Simulation summary

Calculations on InCu5Sn2 in Pmm2 with SevenNet-l3i5 (machine-learned potential) yield a formation energy per atom of 0.05 eV/atom.